Calculated properties

With OFR2, we obtain for Pt<sub>2</sub>Au (space group I4/mmm) a density of states within about 0.2 eV of the Fermi level of 1.239 states/eV per atom and a mean Fermi velocity of 3.645 10⁵ m/s.
Calculations on Y<sub>3</sub>Ga<sub>5</sub>HfO<sub>14</sub> (space group P321) with r2SCAN shifted to the HSE06 gap yield an onset of direct absorption at 1 per μm of 5.57 eV, a calculated onset above band gap of 0.07 eV, an onset of direct absorption at 10 per μm of 6.34 eV, a direct absorption at 589 nm of 0.00 per μm and an efficiency of an ideal solar cell 0.5 μm thick by direct absorption of 0.0 %.
With HSE06 hybrid DFT, we obtain for Zn2W3O8 (space group P63mc) a calculated band gap of 3.05 eV.
With G0W0@r2SCAN, we obtain for Bi2O2Se (space group I4/mmm) (on the r2SCAN structure) a calculated band gap of 1.19 eV.
With r2SCAN+rVV10, we obtain for In<sub>2</sub>GeTe (space group I-42d) a quadrupole coupling size (Ge) of 1.88 MHz, a highest NQR line (Ge) of 0.314 MHz, a field gradient Vzz (Te) of -2.03 ×10²¹ V/m² and a field gradient's asymmetry (Te) of 0.00.
Calculations on rock-salt TbN with optB86b-vdW yield an elastic constant C33 of 358 GPa, an elastic constant C44 of 118 GPa and an elastic constant C66 of 118 GPa.
With r2SCAN meta-GGA, we obtain for MgTiPd<sub>2</sub>Ga<sub>2</sub> (space group P-3m1) a resistivity times mean free path along worst axis of 12.5 ×10⁻¹⁶ Ω m².
Calculations on Ag2AlF5 (space group Cmcm) with r2SCAN meta-GGA yield an electron mass (along c) of 0.50 m_e, an electron mass (along a) of 0.55 m_e and an electron mass (along b) of 0.61 m_e.
With r2SCAN meta-GGA, we obtain for SrO (space group P6<sub>3</sub>/mmc) a calculated band gap of 3.03 eV. In the lab, SrO (Fm-3m) shows a band gap of 6.0 eV.
Calculations on BaLuAgSe<sub>3</sub> (space group Cmcm) with r2SCAN+rVV10 shifted to the HSE06 gap yield a calculated onset above band gap of 0.48 eV, an onset of direct absorption at 10 per μm of 3.70 eV, a direct absorption at 589 nm of 0.00 per μm and an efficiency of an ideal solar cell 0.5 μm thick by direct absorption of 8.9 %.
With r2SCAN with HSE06's shift, we obtain for a-HfO<sub>2</sub>-ZrO<sub>2</sub>-Ta<sub>2</sub>O<sub>5</sub>-SiO<sub>2</sub> (24.9 mol% ZrO<sub>2</sub>, 8.1 mol% Ta<sub>2</sub>O<sub>5</sub> and 5.4 mol% SiO<sub>2</sub>, balance HfO<sub>2</sub>) (remark: a learned potential made the glass) a calculated Tauc gap of 4.995 eV and a refractive index at 633 nm of 2.115.
Calculations on Rb3K(TeO3)2 (space group P-3m1) with r2SCAN meta-GGA yield an energy above hull of 3 meV/atom, a cohesive energy of 3.67 eV/atom, a density of 3.99 g/cm³ and a formation energy with spin-orbit coupling of -1.609 eV/atom.
Calculations on Ag<sub>2</sub>AuGeS<sub>4</sub> (space group I-42m) with r2SCAN meta-GGA (remark: metallic, and in good metals electrons carry most of the heat) yield a bulk over shear modulus of 3.94, a longitudinal sound speed of 3.95 km/s, a transverse sound speed of 1.72 km/s, a mean sound speed of 1.94 km/s, a Debye temperature of 206 K and a minimum lattice thermal conductivity of 0.52 W/(m K).
Calculations on the HgCdTe<sub>2</sub>(001) (P-4m2) [zincblende (100)]/BaTiO<sub>3</sub>(100) (Amm2) interface with r2SCAN+rVV10 with HSE06 band edges yield a valence offset (film less substrate) of 2.68 eV and a conduction offset (film less substrate) of -0.402 eV.
Calculations on C8H7PO2 (space group P21) with HSE06+D3(BJ) yield a mean electron mass of 4.04 electron masses.
With r2SCAN+rVV10, we obtain for Ga<sub>2</sub>RuBr<sub>8</sub> (space group C2/m) an energy above hull of 26 meV/atom, a cohesive energy of 2.97 eV/atom and a density of 4.57 g/cm³.
With HSE06 hybrid DFT, we obtain for NdSiBO5 (space group P31) (remark: 4f levels left out) a calculated least direct gap of 7.25 eV.
Calculations on SnHfO<sub>3</sub> (space group R3m) (-3% biaxial strain in the (0001) plane) with DFT (PBEsol) yield a lowest optical phonon at the zone centre (negative if imaginary) of 129.5 cm⁻¹, a mean electronic relative permittivity of 5.918, a long-wavelength refractive index (mean over directions) of 2.433 and a birefringence (extraordinary less ordinary index) of -0.061.
With r2SCAN+U, we obtain for the (100) surface plane of BaMnF<sub>4</sub> (space group Cmc2<sub>1</sub>) (terminated by a half-occupied layer of BaMnF<sub>4</sub> over BaMnF<sub>4</sub>) a filled surface states above valence top of 0.20 eV, an empty surface states below conduction bottom of 0.28 eV and a tensile surface stress averaged over directions of 0.5 N/m.
With r2SCAN meta-GGA, we obtain for B82 Ni<sub>2</sub>In a resistivity times mean free path along worst axis of 24.0 ×10⁻¹⁶ Ω m².
Calculations on Ca<sub>2</sub>ZnO<sub>3</sub> (space group Cmc2<sub>1</sub>) with r2SCAN meta-GGA yield a quadrupole coupling size (Zn) of 10.1 MHz and a highest NQR line (Zn) of 2.67 MHz.
Calculations on holes in CdSnSbP (space group Cc) with HSE06+SOC yield a Seebeck coefficient at 600 K (doping 1e+18 per cm³) of 501 μV/K, a Seebeck coefficient at 600 K (doping 1e+19 per cm³) of 316 μV/K, a Seebeck coefficient at 600 K (doping 1e+20 per cm³) of 167 μV/K and a Seebeck coefficient at 600 K (doping 1e+21 per cm³) of 69 μV/K.
Calculations on La<sub>4</sub>N<sub>2</sub>S<sub>3</sub> (space group C2/m) with r2SCAN+SOC yield a undoped conductivity over relaxation time (best conducting, 900 K) of 0.00069 ×10¹⁸ per Ω m s, a undoped conductivity over relaxation time (second, 900 K) of 0.00028 ×10¹⁸ per Ω m s and a undoped conductivity over relaxation time (third, 900 K) of 0.00017 ×10¹⁸ per Ω m s.
With r2SCAN with HSE06 band edges, we obtain for SrSi/AlN(10-10) (remark: this method failed its lab check) an electron barrier of 2.24 eV and a hole barrier of 3.37 eV.